Simulation summary

[r²SCAN+rVV10] C17H14FNO3 (space group P21): cell volume V (Z = 2) = 694.8 Å³